Al22Y3La3 (#8) by r²SCAN => ⟨V_Bader⟩(La) 22.4 Å³, ⟨V_Bader⟩(Y) 17.3 Å³, ⟨V_Bader⟩(Al) 20.2 Å³
MgMn5CrP6O24 (#1) by r2SCAN+U => ⟨V_Bader⟩(Mg) 4.9 Å³, ⟨V_Bader⟩(Mn) 9.8 Å³, ⟨V_Bader⟩(Cr) 7.8 Å³, ⟨V_Bader⟩(P) 2.8 Å³, ⟨V_Bader⟩(O) 14.9 Å³
C28H28N2Ni2O14 (#2) by r2SCAN+rVV10 => ⟨V_Bader⟩(N) 13.1 Å³, ⟨V_Bader⟩(H) 4.8 Å³, ⟨V_Bader⟩(Ni) 8.7 Å³, ⟨V_Bader⟩(C) 9.4 Å³, ⟨V_Bader⟩(O) 15.8 Å³
RhY2Si3 (#69) by r²SCAN => ⟨V_Bader⟩(Y) 15.2 Å³, ⟨V_Bader⟩(Rh) 24.2 Å³, ⟨V_Bader⟩(Si) 20.3 Å³
La2MnTiO6 (P21/c) by r2SCAN+U => ⟨V_Bader⟩(La) 17.8 Å³, ⟨V_Bader⟩(Mn) 9.2 Å³, ⟨V_Bader⟩(Ti) 6.7 Å³, ⟨V_Bader⟩(O) 12.7 Å³
Al4CoY2Ge2 (#139) by r²SCAN => ⟨V_Bader⟩(Y) 16.3 Å³, ⟨V_Bader⟩(Co) 32.3 Å³, ⟨V_Bader⟩(Al) 9.3 Å³, ⟨V_Bader⟩(Ge) 31.1 Å³
La4RuTe3 (P2/c) by r2SCAN+rVV10 => ⟨V_Bader⟩(La) 24.4 Å³, ⟨V_Bader⟩(Ru) 34.4 Å³, ⟨V_Bader⟩(Te) 43.6 Å³
AlGa2Zn9 (#123) by r²SCAN => ⟨V_Bader⟩(Zn) 14.9 Å³, ⟨V_Bader⟩(Ga) 16.6 Å³, ⟨V_Bader⟩(Al) 12.7 Å³
Ga2AgIrBa (#123) by r²SCAN => ⟨V_Bader⟩(Ba) 27.9 Å³, ⟨V_Bader⟩(Ir) 25.5 Å³, ⟨V_Bader⟩(Ag) 25.5 Å³, ⟨V_Bader⟩(Ga) 21.4 Å³
ZnMn3O13P3 (#11) by r2SCAN+U => ⟨V_Bader⟩(Zn) 11.4 Å³, ⟨V_Bader⟩(Mn) 8.4 Å³, ⟨V_Bader⟩(P) 2.8 Å³, ⟨V_Bader⟩(O) 14.9 Å³
Pt4Ni3Sb (#139) by r²SCAN => ⟨V_Bader⟩(Ni) 10.2 Å³, ⟨V_Bader⟩(Pt) 17.0 Å³, ⟨V_Bader⟩(Sb) 15.2 Å³
Al15Fe9O32 (#5) by r2SCAN+U => ⟨V_Bader⟩(Fe) 10.6 Å³, ⟨V_Bader⟩(Al) 3.2 Å³, ⟨V_Bader⟩(O) 12.6 Å³
ZnCu2Pt (#123) by r²SCAN => ⟨V_Bader⟩(Pt) 18.3 Å³, ⟨V_Bader⟩(Cu) 11.2 Å³, ⟨V_Bader⟩(Zn) 10.7 Å³
YNb3Se6 (P63/mcm) by r²SCAN => ⟨V_Bader⟩(Y) 15.6 Å³, ⟨V_Bader⟩(Nb) 14.8 Å³, ⟨V_Bader⟩(Se) 28.2 Å³
PbKBrF2 (#63) by r²SCAN => ⟨V_Bader⟩(K) 19.3 Å³, ⟨V_Bader⟩(Pb) 23.6 Å³, ⟨V_Bader⟩(Br) 40.0 Å³, ⟨V_Bader⟩(F) 15.2 Å³
SnScAgTe3 (#63) by r2SCAN+rVV10 => ⟨V_Bader⟩(Ag) 20.6 Å³, ⟨V_Bader⟩(Sc) 12.3 Å³, ⟨V_Bader⟩(Sn) 25.1 Å³, ⟨V_Bader⟩(Te) 35.5 Å³